Calculations on Ag3Sr2BaP3 (space group P-62m, #189) with DFT (r2SCAN) yield a unit cell volume of 220.8 Å³ and a number of formula units Z of 1. With DFT (PBEsol), we obtain for YZrAg2 (space group Amm2) a unit cell volume of 169.7 Å³ and a number of atoms in the cell of 8. Calculations on K6Ir2O9 (space group P21/c) with DFT (r2SCAN) yield a unit cell volume (68 atoms) of 1196 Å³. With r2SCAN+rVV10, we obtain for Ge2S4F (space group P21/c, #14) a unit cell volume of 1299 Å³ and a number of atoms in the cell of 56. Calculations on GePb3C3Sn (space group Pm, #6) with DFT (PBE) yield a unit cell volume of 176.7 Å³, a number of formula units Z of 1 and a volume per atom of 22.09 Å³. Calculations on Zn8Hg (space group I4/mmm, #139) with DFT (PBEsol) yield a unit cell volume (Z = 2) of 271.7 Å³. Calculations on Hg2TiSe2 (space group P-3m1) with r2SCAN+rVV10 yield a unit cell volume (Z = 1) of 120.8 Å³ and a volume per atom of 24.16 Å³. With HSE03, we obtain for CrMoV2 (space group F-43m, #216) a unit cell volume (16 atoms) of 209.0 Å³. Calculations on FeZrH3 (space group Cmcm, #63) with DFT (r2SCAN) yield a unit cell volume (20 atoms) of 160.8 Å³. With MACE-MPA-0 (machine-learned potential), we obtain for Ga2AlP2As (space group P3m1) a unit cell volume (6 atoms) of 130.2 Å³. Calculations on zinc-blende InAs (space group F-43m) with r2SCAN+rVV10 yield a unit cell volume of 225.0 Å³ and a number of formula units Z of 4. With SCAN, we obtain for TiSe2 (space group P42/mnm) a unit cell volume (6 atoms) of 136.0 Å³. With SevenNet-0 (machine-learned potential), we obtain for Zr2CaBaO6 (space group P4/mmm, #123) a unit cell volume (10 atoms) of 149.1 Å³ and a volume per atom of 14.91 Å³. Calculations on In3Li2 (space group I4/mmm, #139) with DFT (r2SCAN) yield a unit cell volume of 213.0 Å³ and a number of atoms in the cell of 10. Calculations on Ta2Se (space group P4/ncc) with r2SCAN+D4 yield a unit cell volume (Z = 20) of 1190 Å³. With hybrid DFT (HSE06), we obtain for YRb3Cl6 (space group R-3, #148) a unit cell volume (hexagonal axes) of 1090 Å³, a number of formula units Z of 3 and a volume per atom of 36.33 Å³. With hybrid DFT (HSE06), we obtain for Ta2PtAl3 (space group P63/mmc) a unit cell volume (12 atoms) of 184.4 Å³ and a volume per atom of 15.37 Å³. With r2SCAN+D3, we obtain for Cu3Ba2NaS5 (space group C2/m, #12) a unit cell volume of 917.8 Å³, a number of atoms in the cell of 44 and a volume per atom of 20.86 Å³. With GFN1-xTB (tight binding), we obtain for Mo3ReS5Se3 (space group P3m1) (remark: doubtful: it relaxed to a cell whose proportions differ from the given one's by over 8%) a unit cell volume (Z = 1) of 221.4 Å³. Calculations on Sn22GdSbO48 (space group Cm, #8) with DFT (r2SCAN) yield a unit cell volume of 1760 Å³ and a number of atoms in the cell of 144. With DFT (PBE), we obtain for TiNbO4 (space group Cmmm) a unit cell volume of 136.3 Å³ and a number of atoms in the cell of 12. With DFT (PBE), we obtain for NbTaK2O6 (space group Pmm2, #25) a unit cell volume (10 atoms) of 132.2 Å³. Calculations on Pd5In3 (space group Pbam) with DFT (r2SCAN) yield a unit cell volume (16 atoms) of 267.5 Å³ and a volume per atom of 16.72 Å³. Calculations on SrBa2O3 (space group Cmcm, #63) with DFT (r2SCAN) yield a unit cell volume of 463.7 Å³ and a number of atoms in the cell of 24.